CaCuN in P4/mmm; r2SCAN; EFG Vzz (Ca): 8.73 ×10²¹ V/m²; η of the EFG at Ca: 0.00; modulus of the calcium nuclear quadrupole coupling e²Qq/h: 8.61 MHz; highest pure quadrupole resonance frequency of calcium: 1.85 MHz; EFG Vzz (Cu): -9.69 ×10²¹ V/m²; η of the EFG at Cu: 0.00
Al2FeIr2PdTi2 in P-4m2, (001) plane strained biaxially by -2%; HSE12s; magnetization M: 0.28 Bohr magnetons per atom